Simulation summary

At the r²SCAN level, monoclinic Sr₃Mg₂CdZn₃Sb₆ in P2/m, #10 shows a magnetic moment per formula unit of 0.00 μB.
At the WC level, cubic CdMnAu₂ in Fm3̄m, #225 (remark: another spin order may be lower) shows a net moment of 4.09 μB/formula unit.
At the r2SCAN+D4 level, triclinic Bi₂As₂TeS₅ in P1̄, #2 shows a total spin moment of 0.00 μB/formula unit.
According to r²SCAN, K2Li4Te3 in P4/nmm has a magnetic moment of 0.00 μB per formula unit.
At the r²SCAN level, cubic ThAl₂ in Fd3̄m, #227 shows a net moment per formula unit of 0.00 μB.
According to r2SCAN+rVV10, monoclinic In₂₃MoAs₈Te₂₄ in Cm, #8 (remark: the magnetic order is undecided) has a net magnetic moment of 0.00 μB/formula unit.
At the WC level, hexagonal MnP₂ in P6/mmm, #191 (remark: not the ground state) shows a total magnetic moment of 0.00 μB/formula unit.
At the r²SCAN level, orthorhombic Cs₂MnS₂ in Ibam, #72 shows a total magnetic moment of 0.00 μB per formula unit.
According to PBE+U, orthorhombic Ba₃TiMn₂O₉ in Cmm2, #35 (remark: another spin order may be lower) has a magnetic moment of 6.21 μB per formula unit.
According to PBEsol, tetragonal MoFePtNi in I4̄m2, #119 has a net moment per formula unit of 1.93 μB.
According to r²SCAN, cubic CaCr₂Al₂₀ in Fd3̄m, #227 (remark: the magnetic order is undecided) has a total spin moment per formula unit of 3.17 μB.
According to r²SCAN, Sc4Ni2In3Si in Pmm2 has a magnetic moment per formula unit of 0.00 μB.
According to r²SCAN, tetragonal ZrWSi in P4/nmm, #129 has a total spin moment of 0.00 μB per formula unit.
At the PBEsol+SOC level, Hf2Mn2N in Cmmm (remark: another spin order may be lower) shows a total magnetic moment of 4.15 μB/formula unit.
At the r²SCAN level, Fe2Co3NiGe2 in Pn-3m shows a total spin moment of 11.18 μB per formula unit.
According to r2SCAN+U, rhombohedral Na₉Fe₄Mo₅O₂₄(PO₄) in R3m, #160 has a magnetic moment of 0.00 μB per formula unit.
According to r²SCAN, L10 Ni₂FeGa in I4/mmm, #139 has a magnetic moment of 4.17 μB/formula unit.
According to LDA, tetragonal La₂TiFeO₆ in P4/mmm, #123 (remark: another spin order may be lower) has a net moment per formula unit of 0.84 μB.
At the r2SCANh level, tetragonal MgAl₂SiN₄ in I4̄2m, #121 shows a total magnetic moment of 0.00 μB per formula unit.
At the r²SCAN level, orthorhombic Nb₃W₂SiB₂ in Fmm2, #42 shows a net moment per formula unit of 0.00 μB.
According to r²SCAN, triclinic Y₃Hf(PO₄)₄ in P1, #1 (remark: the magnetic order is undecided) has a net moment per formula unit of 1.00 μB.
At the r²SCAN level, cubic TiMoCoAl in F4̄3m, #216 (remark: another spin order may be lower) shows a total spin moment of 3.80 μB per formula unit.
According to r²SCAN, hexagonal Zr₃Ni₂RhAl₃ in P6̄2m, #189 has a total magnetic moment per formula unit of 0.00 μB.
According to HSE06, orthorhombic AgNaMnTe₂ in F222, #22 has a total magnetic moment per formula unit of 0.00 μB.